PBEsol gives BeSiSb2 (Aem2) a configurational energy (I-42d ordering taken as zero) of 24.55 meV per atom.